Simulation summary

Compound	Space group	Method	Interband ε2 (3 eV)	Interband ε2 (5 eV)
SrAgZnAl2	Imm2	DFT (r2SCAN)	12	4.3